Simulation summary

r2SCAN+rVV10 gives Bi2SnTe4 (R-3m) (at 300 K) a median phonon group velocity (heat-carrying modes, minimum-κ direction) of 0.69 km/s and a median relaxation time τ of the heat carriers in the most thermally resistive direction of 25 ps.
r2SCAN+U gives CrF6KZn (P-31c) (at 300 K) a median group velocity of heat-carrying phonons along the direction of highest thermal conductivity of 1.7 km/s and a median lifetime of heat-carrying phonons along the direction of highest thermal conductivity of 4.1 ps.
r2SCAN+rVV10 gives VSe5 (Cmcm) (at 600 K) a median group velocity of heat-carrying phonons along the direction of highest thermal conductivity of 1.8 km/s and a median lifetime of heat-carrying phonons along the direction of highest thermal conductivity of 4.6 ps.
r²SCAN predicts that BBe2F2KO3 (R-3c) (at 300 K) has a median phonon group velocity (heat-carrying modes, minimum-κ direction) of 1.5 km/s.